tetragonal WPd12In3 [P4/mmm]
functional: r2SCAN meta-GGA
plasma frequency: 2.91 eV
rms Fermi velocity: 3.56 ×10⁵ m/s
resistivity times mean free path: 23.4 ×10⁻¹⁶ Ω m²
lowest plasma frequency: 1.66 eV
highest plasma frequency: 3.36 eV
resistivity times mean free path along best axis: 17.7 ×10⁻¹⁶ Ω m²